Simulation summary

compound  symmetry  case  theory  remark  result  experimental value
Ni3Ga  I4/mmm  -  r2SCAN  -  C33 233.3 GPa; C44 129.8 GPa; VRH Poisson's ratio 0.343; longitudinal wave speed cL in a polycrystal 5.714 km/s; aggregate shear-wave velocity VS 2.792 km/s; ΘD (elastic) 419.1 K  -
Ba2Ag5LaSe5S  Cm  -  SevenNet-0 (machine-learned potential)  -  wavenumber of the lowest-lying optical phonon at the Brillouin zone centre (negative if imaginary) 25.55 cm⁻¹  -
LaV(PO4)2  C2  (100) facet, terminated by O over O  r2SCAN+U  -  γ_surf 1.04 J/m^2  -
NaZnSiO3(OH)  P2_12_12_1  -  r2SCAN  -  Pugh ratio (K/G) 2.18; vl 5.99 km/s; speed of sound (transverse waves) 3.20 km/s; average speed of sound 3.57 km/s; θ_Debye 471 K; minimum lattice contribution to the thermal conductivity 1.4 W/(m·K)  -
LaCuSi2  Cmcm  -  r2SCAN  -  optical reflectivity R at 450 nm 53 %; optical reflectivity R at 550 nm 51 %; optical reflectivity R at 633 nm 53 %; optical reflectivity R at 650 nm 54 %  -
Ga3NPSb  Cm  (010) facet, 3.7 Å film  HISS  -  surface IP 6.14 eV  -
Ba2CaAl2As4  C2/m  -  PBEsol  -  formation energy -0.97 eV atom⁻¹  -
Cs4OIBr  P2_1/m  -  r2SCAN+rVV10  -  EFG tensor eigenvalue Vzz for O -1.04 ×10²¹ V/m²; asymmetry parameter η of the O EFG tensor 0.45; absolute value of the nuclear quadrupole coupling constant of oxygen 0.641 MHz; highest ν_NQR(O) 0.186 MHz; EFG tensor eigenvalue Vzz for I -3.99 ×10²¹ V/m²; asymmetry parameter η of the I EFG tensor 0.87  -
TlCu2TcCl8  P-1  -  HSE06  -  computed lowest direct bandgap 0.98 eV  -
Li3PO4  P-3m1  -  LDA  doubtful: it includes the strain energy of another functional's geometry  formation energy -2.71 eV atom⁻¹  Li3PO4 (lithiophosphatite): formation enthalpy -2092 kJ/mol (298 K)
YZr6Sn4  R-3m  -  r2SCAN  -  unscreened Drude plasma energy 3.10 eV; smallest principal Drude plasma energy ħω_p 1.90 eV; position of the lowest plasmon resonance 15.71 eV; percentage of solar radiation absorbed by an opaque slab 46 %; luminous transmittance T_lum for a 10 nm thin film 29 %; hyperbolic bandwidth 0.00 eV  -
K2MnO4  Pnma  -  r2SCAN+U  -  EFG tensor eigenvalue Vzz for Mn 9.83 ×10²¹ V/m²; asymmetry parameter η of the Mn EFG tensor 0.05; absolute value of the nuclear quadrupole coupling constant of manganese 78.4 MHz; highest ν_NQR(Mn) 23.5 MHz  -